La₃PdBr₃ in I4₁32, #214 by a learned potential, quasi-harmonic to first order, at constant pressure, on a structure that the potential relaxed and DFT didn't → heat capacity at constant pressure at 300 K by a learned potential 172.9 J/(mol K)
filled skutterudite SrOs₄As₁₂ by a learned potential, quasi-harmonic to first order, at constant pressure, on a structure that the potential relaxed and DFT didn't → heat capacity at constant pressure at 300 K by a learned potential 401 J/(mol K)